Simulation summary

When C10H12Br4N2Pb in C2/m, monoclinic is calculated with r²SCAN+rVV10, the electron DOS effective mass is 6.2 mₑ, the CB effective density of states at 300 K is 3.8e+20 cm⁻³, the energy separation between the two lowest conduction bands is 0.00 eV, the effective mass (holes) is 0.67 mₑ, the hole DOS effective mass is 4.7 mₑ and the NV (300 K) is 2.5e+20 cm⁻³.

When Mg4P6ON12 in I-43m, cubic is calculated with r²SCAN, the electron DOS effective mass is 0.62 mₑ, the CB effective density of states at 300 K is 1.2e+19 cm⁻³, the energy separation between the two lowest conduction bands is 1.20 eV, the effective mass (holes) is 3.8 mₑ, the hole DOS effective mass is 12 mₑ and the NV (300 K) is 1.1e+21 cm⁻³.